[PBEsol] CaIrGa3 in I4mm: conventional cell volume (10 atoms) = 189.7 Å³, volume per atom = 18.97 Å³
[PET-OMat-S (machine-learned potential)] AuTeI in P2_1/c: conventional cell volume = 445.1 Å³, number of formula units Z = 4
[r2SCAN] RaAu2Si2 in I4/mmm: conventional cell volume (Z = 2) = 223.0 Å³
[SevenNet-l3i5 (machine-learned potential)] SnGe2O6 in C2/c: conventional cell volume = 499.5 Å³, number of atoms in the cell = 36
[r2SCAN] Ca6ZrSe2S6 in Fm-3m: conventional cell volume = 1504 Å³, number of atoms in the cell = 60
[r2SCAN] Na3IrF6 in P2_1/c: conventional cell volume (20 atoms) = 253.2 Å³, volume per atom = 12.66 Å³
[r2SCAN] BaCu2Sn2 in C2/m: conventional cell volume (Z = 2) = 244.7 Å³, volume per atom = 24.47 Å³
[PET-MAD-S 1.6 (machine-learned potential)] ZnP2 in I4_122: conventional cell volume (Z = 4) = 223.4 Å³, volume per atom = 18.62 Å³
[r²SCAN+D4] wurtzite GaN in P6_3mc: conventional cell volume = 45.03 Å³, number of formula units Z = 2
[MACE-MPA-0 (machine-learned potential)] CoNiSi in P6_3/mmc: conventional cell volume = 64.93 Å³, number of atoms in the cell = 6
[PET-OMAD-S (machine-learned potential)] InGa2Al3Sb6 in Pmm2: conventional cell volume (12 atoms) = 357.3 Å³, volume per atom = 29.78 Å³
[r2SCAN] BaNi2In in R-3m: conventional cell volume (hexagonal axes, Z = 3) = 279.7 Å³
[PBEsol] ZrCoSi in Cmcm (remark: doubtful: it relaxed to a cell whose proportions differ from the given one's by over 8%): conventional cell volume (Z = 4) = 172.7 Å³, volume per atom = 14.39 Å³
[BLYP] PtNiGeSi in Pm: conventional cell volume (Z = 2) = 125.3 Å³
[LDA] Ti2W5Fe6 in R-3m: conventional cell volume (hexagonal axes) = 495.3 Å³, number of formula units Z = 3
[r2SCAN] AgInF4 in I4_1/a: conventional cell volume = 325.2 Å³, number of atoms in the cell = 24